Q: What does r2SCAN give for a dilute solid solution of copper in Ti2CN [R-3m]?
A: The change of volume by one atom of Cu is 9.8 Å³ and the excess of the heat at saturation over that from the element is 0.00 eV.